Cs2GeCl3I3 (space group R3m)
functional: PBEsol
volume of the conventional unit cell (hexagonal axes): 991.7 Å³
number of formula units Z: 3